According to hybrid DFT (HSE06), O vacancy in Na3OCl [Pm-3m] (remark: further charges may be stable) has a transition level ε(+1/+2) measured from the VBM of 1.86 eV, a transition level ε(+1/+2) measured down from the CBM of 1.72 eV, a transition level ε(0/+1) measured from the VBM of 2.64 eV and a transition level ε(0/+1) measured down from the CBM of 0.94 eV.

At the r²SCAN+U level, a K2NiF4-type Sr2MnO4(110) slab (terminated by a half-occupied layer of O, with Sr2MnO2 beneath) shows an atom-projected moment m of the Mn atoms closest to the surface of 2.39 Bohr magnetons.